Formula  Space group  Case  Method  Remark  Result  experiment
Ba₃Nb₆Si₄O₂₆  P-62m  (10-10) slab, outermost layer 2 O, subsurface Ba  r²SCAN  -  occupied surface-state energy referenced to the valence band top 1.16 eV; direction-averaged surface stress (tensile positive) 1.6 N/m  -
Ag2Au7Ge2  Immm  -  r²SCAN  -  4d-projected local density of states at the Fermi level per eV per silver atom 0.045; 5d-projected local density of states at the Fermi level per eV per gold atom 0.087; 4s-projected local density of states at the Fermi level per eV per germanium atom 0.085; 4p-projected local density of states at the Fermi level per eV per germanium atom 0.43  -
Ag₇Au  C2/m  -  GGA-PBEsol  -  V/N 17 Å³ per atom  -
Rb₂CN₂  C2/m  -  RS-DDH  -  calculated Eg^dir 5.542 eV  -
Cd3S2Se  Cmc21  -  r²SCAN  -  softest optical mode frequency at q = 0 (negative if unstable) 38.97 cm-1  -
Sc4Ga2Al5  P2/m  -  r²SCAN  -  V/N 19 Å³ per atom  -
LaYAuSi₃  Fmmm  -  r²SCAN  -  wavelength of the dip in reflectivity 440 nm; reflectivity at the bottom of the spectral dip 44 %  -
cotunnite-type CaF₂  -  yttrium incorporated on the calcium sublattice, in the growth that favours it most  r2SCAN with HSE06 band edges  -  formation energy with the Fermi level at midgap -2.41 eV  -
Bi₄GeTe₇  P-3m1  -  r2SCAN+rVV10  -  formation energy -0.2 eV/atom  formation enthalpy -231.7 kJ/mol, or -0.2001 eV/atom (298 K, EMF)
Na8P8O24·6H2O  P-1  -  r2SCAN shifted to the HSE06 gap  -  n(589 nm) at 30° from the b axis 1.47; principal refractive index at 589 nm (axis inclined 23° to c) 1.48; principal refractive index at 589 nm (29° from a) 1.50  -
ordered Sr₀.₈Ca₀.₂O  I4/m  chromium incorporated on the calcium sublattice  HSE  further charges may be stable  (3+/2+) charge transition level above the VBM 0.67 eV; (3+/2+) charge transition level below the CBM 4.21 eV; (2+/1+) charge transition level above the VBM 1.39 eV; (2+/1+) charge transition level below the CBM 3.49 eV; (1+/0) charge transition level above the VBM 2.93 eV; (1+/0) charge transition level below the CBM 1.95 eV  -
Yb(SeO₃)Cl  Pnma  at 300 K  r²SCAN  -  wavenumber below which vibrational modes carry 50% of the heat current 44 cm-1; wavenumber below which vibrational modes carry 90% of the heat current 144 cm-1  -
Ta₂Ni₉Al  P4/mmm  manganese incorporated on the tantalum sublattice, 1 in 8  GGA-PBEsol  -  spin polarisation in the vicinity of the Fermi level 2.27 %; net μ_spin per cell 5.051 μ_B; maximum local spin moment 3.655 μ_B  -
ordered Zn₂S₀.₅Se₀.₅Po  I-42m  -  GGA-PBEsol  -  V/N 26 Å³ per atom  -
AgAu₄Sb  Cmmm  -  r²SCAN  -  absorptive part of the interband relative permittivity at 0.5 eV 53; absorptive part of the interband relative permittivity at 0.75 eV 40; absorptive part of the interband relative permittivity at 1 eV 30; absorptive part of the interband relative permittivity at 1.25 eV 29; absorptive part of the interband relative permittivity at 1.5 eV 25; absorptive part of the interband relative permittivity at 2 eV 23  -
I4/mmm In(110) on Pm-3m TbMg(110), fit 3  -  -  r2SCAN+rVV10  -  work of separation (WoS) 2.04 J/m2; shortest nearest-neighbour distance across the interface 2.99 Å; work function of the film minus that of the substrate 0.419 eV  -
LaYNi₂Ge₄  Amm2  +0.75% biaxial strain in the (001) plane  GGA-PBEsol  -  V/N 18 Å³ per atom  -
Rb₂TiMo₃O₁₂  C2  -  r²SCAN  -  V/N 18 Å³ per atom  -
Mg₈PdBi₂  C2/m  -  r²SCAN  -  density of states at the Fermi level 0.26 per eV per atom  -
KTbP4O12  P21  -  r²SCAN  -  αe 2.92; polaron binding energy E_pol (electron) 173 meV; electron effective mass including polaronic renormalisation 0.98 m_0; Fröhlich coupling constant α for holes 8.77; mean LO phonon frequency ωLO 57 meV  -
SrNi₁₀P₆  Pnma  -  r²SCAN  -  average Bader charge of Sr 1.49 e; average Bader charge of Ni 0.13 e; average Bader charge of P -0.46 e  -
Sr2ZnP2  Cmc21  -  HSE06+SOC  -  undoped Seebeck coefficient at 900 K in the density-of-states scattering model -366 μV/K  -
LiPt  P-6m2  -  r²SCAN  -  C11 298 GPa; C12 127 GPa; C13 46.1 GPa; C33 173 GPa; C44 27.4 GPa  -
SrAl₂S₄  Fddd  -  r²SCAN  -  average phonon frequency of the Sr atoms 102 cm-1; average phonon frequency of the Al atoms 334 cm-1; average phonon frequency of the S atoms 248 cm-1  -
ScF3  Pm-3m  Al on Sc's site  r2SCAN with HSE06 band edges  -  emission FWHM at 300 K for electron capture in charge state +1 1.04 eV  -
Pd₂Te  I4/mmm  -  r²SCAN  -  absorptive part of the interband relative permittivity at 3 eV 7.6; absorptive part of the interband relative permittivity at 5 eV 6.5  -
Na₂HgGeO₄  Pmn2₁  -  r²SCAN  -  V/N 15 Å³ per atom  -
Fm-3m PbS(111) on F-43m InP(111)B, fit 3  -  -  r2SCAN+rVV10 with HSE06 band edges  -  valence band step from the substrate to the film 0.175 eV; conduction band step from the substrate to the film -0.764 eV  -
LiFeAs  P4/nmm  -  HSE  -  calculated smallest direct band-gap energy Eg,dir 1.02 eV  -
β-TeO₃(10-11) deposited on monoclinic ZnWO₄(010)  -  -  r2SCAN+rVV10 with HSE06 band edges  -  valence band step from the substrate to the film -0.93 eV; conduction band step from the substrate to the film -2.13 eV  -
CsLiWO₄  Cc  -  r2SCAN shifted to the HSE06 gap  -  zero-frequency electronic refractive index 1.67; optical permittivity ε_opt 2.79; index of refraction at 589 nm 1.69; birefringence in the long-wavelength limit 0.001; birefringence (λ = 589 nm) 0.001; νd 42  -
Ta₃Ir₄Cu  Pmmm  -  PET-MAD-S 1.6 (machine-learned potential)  -  V/N 15 Å³ per atom  -